Simulation summary

According to DFT-r2SCAN, hexagonal CuY₃SiSe₇ (P6₃, no. 173) has an average LO phonon energy of 25 meV.
At the DFT-r2SCAN level, tetragonal RuMn₃Si (P4/nmm, no. 129) shows a bulk modulus K of 115 GPa.
At the r2SCAN+rVV10 level, CaMgBi (I4/mmm) shows a C11 of 81.3 GPa, a C12 of 34.7 GPa, a C13 of 15.7 GPa, a C33 of 90.0 GPa, a C44 of 22.7 GPa and a C66 of 42.5 GPa.
At the r2SCAN+U+rVV10 level, Cs3Hg2MnCl9 (R-3m) shows a nearest-neighbour Mn–Cl distance of 2.56 angstrom, a nearest-neighbour Hg–Cl distance of 2.61 angstrom and a nearest-neighbour Cs–Cl distance of 3.67 angstrom.
At the r2SCAN+rVV10 level, monoclinic AlPSe (P2₁/m, no. 11) shows an Al 3p PDOS per atom integrated over occupied states of 1.7, a P 3p PDOS per atom integrated over occupied states of 3.5, a phosphorus 3p band centre (filled states only, valence band top at zero) of -3.06 eV, a Se 4p PDOS per atom integrated over occupied states of 4.5 and a selenium 4p band centre (filled states only, valence band top at zero) of -3.46 eV.
According to r2SCAN+rVV10, Ba2Ca2SbAsO (I4mm) has a vibrational free energy at 50 K of 27 meV/atom, a vibrational free energy at 100 K of 22 meV/atom, a vibrational free energy at 200 K of 0.0 meV/atom, a vibrational free energy at 298 K of -34 meV/atom, a vibrational free energy at 600 K of -180 meV/atom and a vibrational free energy at 1000 K of -434 meV/atom.
At the DFT-r2SCAN level, CsRb3TeHI (Imm2) (remark: without LO-TO splitting) shows a highest-frequency Γ mode without LO–TO splitting of 712 1/cm.
According to DFT-r2SCAN, orthorhombic BiLaGeO₅ (Pbca, no. 61) has an electron effective mass m* of 0.59 m_e.